DFT results

- Al1 Cd1 Ga1 Pt1 Sc4 (space group R3m), on the lattice of Sc4PtZnAlGa: DFT (PBEsol) DOS within ~0.2 eV of EF 0.552 states/eV per atom
- Au1 Ni1 S2 (space group P2/c): DFT (PBEsol) DOS within ~0.2 eV of EF 0.549 states/eV per atom, GH 32.89 GPa, polycrystalline Young's modulus (Hill) 89.75 GPa, Voigt-Reuss-Hill Poisson ratio ν_VRH 0.364, longitudinal sound speed in the polycrystalline material 4.366 km s⁻¹, vt (polycrystal) 2.016 km s⁻¹
- Mn1 Pt2 Sc1 (space group P4/mmm), -3.6% biaxial strain in the (001) plane, other dimensions held: TM DOS within ~0.2 eV of EF 0.384 states/eV per atom, Fermi velocity averaged over the Fermi surface 4.718 10⁵ m/s, spin polarisation near the Fermi level -69.42 %, largest on-site spin moment 3.500 μB
- CoNi3 (space group I4/mmm): HSE06 hybrid DFT (remark: doubtful: it relaxed to a cell whose proportions differ from the given one's by over 8%) DOS within ~0.2 eV of EF 0.326 states/eV per atom, spin polarisation near the Fermi level -35.79 %, largest on-site spin moment 2.290 μB; vs experiment: CoNi3 (Fm-3m): ordered moment 1.9 μB (for Co, neutron diffraction)
- Hf5C4O (space group R-3m): HISS DOS within ~0.2 eV of EF 0.218 states/eV per atom
- Se3 Si1 Y4 (space group I4/mmm): HSE06 hybrid DFT DOS within ~0.2 eV of EF 0.276 states/eV per atom
- Ag1 Al1 U1 (space group P6_3/mmc): DFT (PBEsol) DOS within ~0.2 eV of EF 1.382 states/eV per atom, spin polarisation near the Fermi level 44.54 %, GH 59.97 GPa, polycrystalline Young's modulus (Hill) 151.5 GPa, second-order elastic constant C11 188.9 GPa, second-order elastic constant C12 86.00 GPa
- Mg1 Sc1 Zr1 (space group P3m1): optPBE-vdW DOS within ~0.2 eV of EF 1.165 states/eV per atom, free-carrier plasma energy averaged over all directions 2.924 eV, in-plane Drude plasma frequency 3.162 eV, ωp ∥ c 2.378 eV, (ρλ)_avg over directions 15.79 10⁻¹⁶ Ω m², basal-plane ρλ 13.71 10⁻¹⁶ Ω m²
- HfFe5 (space group F-43m), at 7.5 GPa: r2SCAN meta-GGA DOS within ~0.2 eV of EF 0.371 states/eV per atom, spin polarisation near the Fermi level -31.97 %, largest on-site spin moment 3.015 μB
- Sr3Ni (space group P6322): TM (remark: doubtful: the average over energy may be far from the value at the Fermi level itself, and can even change the other way) DOS within ~0.2 eV of EF 0.591 states/eV per atom
- S2 Se2 V1 Zr1 (space group P-3m1), at 1 GPa: LDA (VWN) (remark: doubtful: the average over energy may be far from the value at the Fermi level itself, and can even change the other way) DOS within ~0.2 eV of EF 0.402 states/eV per atom, spin polarisation near the Fermi level 23.31 %
- Hf2VSe4Te2 (space group C2/m): r2SCAN+D3(BJ) DOS within ~0.2 eV of EF 0.335 states/eV per atom, spin polarisation near the Fermi level 47.29 %, largest on-site spin moment 1.673 μB
- Rh5Al, (101) film, about 11 Å thick ({331} on the underlying cubic axes), with Ir for the outermost Rh: HSEsol DOS within ~0.2 eV of EF 0.649 states/eV per atom
- 1T-TaSe2, +1.6% uniaxial strain along [11-20]: rVV10 DOS within ~0.2 eV of EF 0.581 states/eV per atom, Fermi velocity averaged over the Fermi surface 4.731 10⁵ m/s, strain-induced change in total energy 2.153 meV atom⁻¹, applied uniaxial stress (σ > 0 for tension) 1.764 GPa
- Cr1 Hf2 In1 (space group P4/mmm), +1.6% uniaxial strain along [100]: DFT (PBEsol) DOS within ~0.2 eV of EF 0.711 states/eV per atom, Fermi velocity averaged over the Fermi surface 3.217 10⁵ m/s, strain-induced change in total energy 1.823 meV atom⁻¹, applied uniaxial stress (σ > 0 for tension) 1.905 GPa
- Mg2Pt4B (space group Cmmm), at 6 GPa: r2SCAN meta-GGA DOS within ~0.2 eV of EF 0.277 states/eV per atom
- C3 Nb2 Ti1 (space group C2/m), (010) surface, 4.7 Å film: DFT (PBEsol) DOS within ~0.2 eV of EF 0.556 states/eV per atom
- As1 Pb2 Sb3 Sn2 (space group C2/m): r2SCAN meta-GGA DOS within ~0.2 eV of EF 0.546 states/eV per atom
- Co7 In1 (space group Fm-3m): r2SCAN meta-GGA DOS within ~0.2 eV of EF 0.836 states/eV per atom, spin polarisation near the Fermi level -64.60 %, largest on-site spin moment 1.938 μB
- Mo3 N4 W1 (space group P-3m1): N12 DOS within ~0.2 eV of EF 0.372 states/eV per atom
- Ni5 Ta2 (space group Ibam), (110) surface, 11.0 Å film: DFT-LDA DOS within ~0.2 eV of EF 0.744 states/eV per atom
- CrB-type ZrSi, -1.2% uniaxial strain along [010]: r2SCAN+SOC DOS within ~0.2 eV of EF 0.267 states/eV per atom, strain-induced change in total energy 2.543 meV atom⁻¹, applied uniaxial stress (σ > 0 for tension) -3.898 GPa
- Al1 Ba6 Bi1 Sb1 (space group P-6): r2SCAN+D3(BJ) DOS within ~0.2 eV of EF 0.917 states/eV per atom
- Cu1 La1 (space group Cmcm): HSE06 hybrid DFT DOS within ~0.2 eV of EF 0.631 states/eV per atom, Fermi velocity averaged over the Fermi surface 3.174 10⁵ m/s
- L12 Pt3Ag (space group Pm-3m): WC (remark: doubtful) DOS within ~0.2 eV of EF 0.943 states/eV per atom
- Mo1 N3 Ta2 (space group R32), +2% uniaxial strain along [0001], other dimensions held: WC DOS within ~0.2 eV of EF 0.407 states/eV per atom
- B4 In1 Mg1 (space group P6/mmm): HSE06 hybrid DFT DOS within ~0.2 eV of EF 0.107 states/eV per atom
- B4 Co1 Fe2 La2 Pt1 (space group C222), +1.5% uniaxial strain along [001]: r2SCAN+SOC DOS within ~0.2 eV of EF 0.442 states/eV per atom
- WAl, (001) film, about 12 Å thick ({100} on the underlying cubic axes): mTASK DOS within ~0.2 eV of EF 0.092 states/eV per atom
- Ga2 In1 (space group I4/mmm), +1% uniaxial strain along [100]: MS-B86bl (remark: doubtful: the k-mesh, or the interpolation on it, may be too coarse) DOS within ~0.2 eV of EF 0.367 states/eV per atom, Fermi velocity averaged over the Fermi surface 12.15 10⁵ m/s
- In1 Nb3 Ru4 (space group R-3m), +1.5% biaxial strain in the (0001) plane, other dimensions held: HSE12s DOS within ~0.2 eV of EF 0.695 states/eV per atom, strain-induced change in total energy 12.25 meV atom⁻¹, mean in-plane stress (negative in compression) 8.006 GPa
- Mg1 N1 Y3 (space group Pm-3m), +1.5% biaxial strain in the (001) plane: optB86b-vdW (remark: doubtful: the average over energy may be far from the value at the Fermi level itself, and can even change the other way) DOS within ~0.2 eV of EF 1.027 states/eV per atom